Simulation summary

Calculations on Na3BiO4 in No. 13 (light: sun, lifetime: 1, gap: G0W0, bands: semilocal) with a photovoltaic cell's simulation (drift-diffusion, with G0W0's gap and AMSET on r²SCAN's bands) yield a solar-to-electric conversion efficiency of 0.87 %, a PV cell open circuit voltage under solar irradiation of 2.32 V, a short-circuit current per unit incident power under solar illumination of 5 mA/W and a fill factor under solar illumination of 72 %.